compound & space group & system & theory & result \\
\hline
monoclinic Tl3PuF7 & Cm & - & r²SCAN+U & net magnetization 0.36 μ_B/atom \\
filled skutterudite PrRu4Sb12 & - & (211) facet, Sb termination above PrRu2 & DFT (r2SCAN) & E_vac − EF 4.11 eV \\